## SrSeO4 [I4_1/a]
r²SCAN results
net moment: 0.00 μB/formula unit

## C12H12CuN10O6 [P-1]
r2SCAN+rVV10 results
net moment: 1.00 μB/formula unit

## double perovskite Ba2CoWO6
r²SCAN results
remark: other calculations of this phase find no net moment
net moment: 3.0 μB/formula unit

## Mn2PdNi5 [Pmmm]
PBE results
remark: another spin order may be lower
net moment: 9.63 μB/formula unit

## barium copper niobium oxide (Ba2CuNbO6) [I4/mmm]
r²SCAN results
net moment: 0.00 μB/formula unit

## silver cobalt bromide (AgCoBr3) [R3c]
r2SCAN+U+rVV10 results
net moment: 0.00 μB/formula unit

## sodium barium iron fluoride (NaBaFeF6) [P-31c]
PBE+U results
remark: another spin order may be lower
net moment: 5.00 μB/formula unit

## KSc6Te6Se3 [P-31m]
r2SCAN+rVV10 results
net moment: 0.00 μB/formula unit

## actinium gallium oxide (AcGaO3) [Pm-3m]
r2SCANh results
net moment: 0.00 μB/formula unit

## niobium cobalt gallium germanide (Nb5Co9Ga3Ge2) [R3m]
r²SCAN results
remark: the magnetic order is undecided
net moment: 9.00 μB/formula unit

## Ti2Ta3C3Br [P-3m1]
r2SCAN+rVV10 results
net moment: 0.00 μB/formula unit

## Co4CdSi3 [R3]
PBEsol results
remark: another spin order may be lower
net moment: 1.51 μB/formula unit